Ca3Ag2In in P4/mmm by HSE (remark: doubtful) → DOS within ~0.2 eV of E<sub>F</sub> 0.595 states/eV per atom